{"formula": "Cs4CaGe3Br12", "sg": "Im-3m", "xc": "r2SCAN+rVV10 shifted to the HSE06 gap", "linear absorption coefficient (direct transitions, 589 nm) [per μm]": 0.00, "ideal PCE at 0.5 μm absorber thickness (direct transitions only) [%]": 19.2}
{"formula": "V3Ni4Ga2", "sg": "P-3m1", "xc": "DFT-r2SCAN", "shear modulus μ [GPa]": 54.7, "Young's modulus [GPa]": 150, "Poisson's ratio (μ)": 0.37, "mass per unit volume [g/cc]": 8.07, "bulk modulus [GPa]": 197, "elastic anisotropy (universal index)": 8.7}